First-principles data

Task: estimate the r2SCAN meta-GGA result for Pd₂SrP [Pnma].
Answer: interband ε2 (0.5 eV) 28, interband ε2 (0.75 eV) 23, interband ε2 (1 eV) 14, interband ε2 (1.25 eV) 11, interband ε2 (1.5 eV) 11 and interband ε2 (2 eV) 14

Task: estimate the r2SCAN meta-GGA result for AlCoHf [P6̄2m].
Answer: resistivity times mean free path along worst axis 27.1 ×10⁻¹⁶ Ω m² and spin polarisation of current 10 %

Task: estimate the r²SCAN+rVV10 result for NaTl2U3Se8 [R3m].
Answer: electrons per atom (filled shells, Se 4p) 4.4 and band centre from the Fermi level (filled shells, Se 4p) -2.39 eV

Q: What does r²SCAN+rVV10 give for InCl2F [Immm]?
A: The hole density of states mass is 12 m_e, the effective density of valence states at 300 K is 1.1e+21 per cm³ and the distance to the next valence band is 0.06 eV.

Q: What does rVV10 give for a 2D sheet of Nb₂Te [P4/nmm] (number of layers: 2)?
A: The cleavage energy is 0.57 J/m².

Task: estimate the r²SCAN+rVV10 result for Rb₂SiAs₂ [Ibam].
Answer: mean on site force constant (Rb) 29 N/m, mean on site force constant (Si) 195 N/m and mean on site force constant (As) 119 N/m

Task: estimate the r²SCAN+rVV10 result for BiCaNa [P4/nmm].
Answer: mean surface energy of the equilibrium shape 0.38 J/m², elongation of the equilibrium shape 1, sphericity of the equilibrium shape 0.89 and formation energy of a 5 nm particle -0.601 eV per atom

Q: What does r²SCAN+rVV10 give for HgAg₂Se₂ [C2/m]?
A: The volume is 24.6 Å³ per atom.

Task: estimate the r²SCAN with HSE06 band edges result for a NbC/ZnO(0001̄) stack (remark: this method failed its lab check).
Answer: electron barrier -0.41 eV and hole barrier 2.91 eV

Task: estimate the HSE06 hybrid DFT result for KSbSeS [C2].
Answer: theoretical band gap 1.92 eV

Task: estimate the r2SCAN meta-GGA result for Tutton salt Rb₂Cu(SO₄)₂·6H₂O.
Answer: bulk modulus 27 GPa

Task: estimate the DD-RSH-CAM result for Si on B's site in CaSi(BO3)2 [R-3].
Answer: transition level above valence band (+1/-1) 7.41 eV and transition level below conduction band (+1/-1) 2.85 eV

Q: What does r2SCAN meta-GGA give for OsTl₃F₈ [P6₃mc]?
A: The theoretical least direct gap is 0.91 eV and the theoretical band gap with spin-orbit coupling is 0.70 eV.

Task: estimate the PET-MAD-S 1.6+D3(BJ) (machine-learned potential) result for Mg2Ga2Se5 [P-3m1].
Answer: formation energy -1.06 eV per atom

Q: What does r²SCAN+rVV10 give for Pt₂Te₃ [R3̄c]?
A: The wavelength (dip in reflectance) is 610 nm and the reflectance (dip in reflectance) is 49 %.

Q: What does HSE06 hybrid DFT give for the AlInCu₂Se₄ (102) surface [I4̄] (outermost layer Se, subsurface Cu₂InAlSe₂, from the bulk band edges)?
A: The surface electron affinity is 4.37 eV.

Task: estimate the r2SCAN meta-GGA result for AuCu₂SiS₄ [I4̄2m].
Answer: reflectance (450 nm) 23 %, reflectance (550 nm) 17 %, reflectance (633 nm) 13 % and reflectance (650 nm) 12 %

Q: What does r²SCAN+U give for scheelite CrHoO₄?
A: The net moment without 4f moments is 0.00 μB per formula unit.

Task: estimate the r2SCAN meta-GGA result for Fe₂VB₄ [Immm].
Answer: shear modulus 202 GPa, Young's modulus 474 GPa, Poisson ratio 0.18, density 6.13 g/cm³, hydrostatic bulk modulus 241 GPa and universal anisotropy index 0.08

Q: What does DFT (PBEsol) give for Hf₃InRb₄SbO₁₂ [P3m1]?
A: The density is 7.28 g/cm³ and the energy above competing phases is 9 meV/atom.

Q: What does DFT (PBEsol) give for chalcostibite CuSbS2 [Pnma]?
A: The lowest optical phonon at the zone centre (negative if imaginary) is 30.75 cm⁻¹.

Q: What does r²SCAN+U give for Cs3PuNb2O8 [P-3m1]?
A: The electrons per atom (filled shells, Nb 4d) is 2.8, the band centre from the valence band top (filled shells, Nb 4d) is -4.94 eV, the electrons per atom (filled shells, O 2p) is 4.9 and the band centre from the valence band top (filled shells, O 2p) is -3.84 eV.

Q: What does r²SCAN+U give for Mn3TeO6 [R-3] (at 300 K)?
A: The lattice thermal conductivity is 3.7 W/(m K), the isotopically pure lattice thermal conductivity is 3.8 W/(m K), the lattice thermal conductivity in 100 nm grains is 2.8 W/(m K), the lattice thermal diffusivity is 1.4 mm²/s, the isochoric heat capacity is 2.67 MJ/(m³ K) and the heat capacity weighted anharmonic linewidth percent of frequency is 3.2.

Task: estimate the r²SCAN+rVV10 result for anti-CdI2-structured Ta₂C(0001) covered by Au(001).
Answer: work of separation 4.41 J/m², work of adhesion (at most twice the metal's surface energy) 2.79 J/m², contact angle 0 degrees and spacing 2.13 Å

Q: What does optB86b-vdW give for Si₃Te₄ [R3̄m] (remark: doubtful: it includes the strain energy of another functional's geometry)?
A: The formation energy is 0.09 eV per atom.

Task: estimate the r2SCAN meta-GGA result for MgTeO4 [Pnc2].
Answer: electron mass (along c) 0.38 m_e, electron mass (along a) 0.41 m_e and electron mass (along b) 0.45 m_e

Q: What does AM05 give for KCuO [Cmcm]?
A: The theoretical band gap is 1.27 eV.

Q: What does HSE06 hybrid DFT give for the Cu₃Ag₂Co (101̄0) surface [P3̄m1] (6.9 Å thick film) (remark: doubtful: the cells may be in different spin or electronic states, so their differences needn't come from the stated change)?
A: The magnetic moment is 0.32 μB per atom.

Q: What does HSE06 hybrid DFT give for ZnCd₃Se₃Te [Pm]?
A: The lowest optical phonon at the zone centre (negative if imaginary) is 37.15 cm⁻¹.

Q: What does HSE06 + spin-orbit coupling give for conduction electrons in Ag₄SrSb₂ [R3̄m]?
A: The Seebeck coefficient at 600 K (doping 1e+18 per cm³) is -27 μV/K, the Seebeck coefficient at 600 K (doping 1e+19 per cm³) is -27 μV/K, the Seebeck coefficient at 600 K (doping 1e+20 per cm³) is -29 μV/K and the Seebeck coefficient at 600 K (doping 1e+21 per cm³) is -32 μV/K.

Task: estimate the DFT (PBEsol) result for neutral antisite P on the Rh sublattice in RhLaPF [P4/nmm] (32 atoms/cell).
Answer: density of states within about 0.4 eV of the Fermi level 0.403 states/eV per atom

Task: estimate the r2SCAN meta-GGA result for Al₅NiMg [P4/mmm].
Answer: mean Bader basin volume (Mg) 5.7 Å³, mean Bader basin volume (Ni) 29.2 Å³ and mean Bader basin volume (Al) 15.6 Å³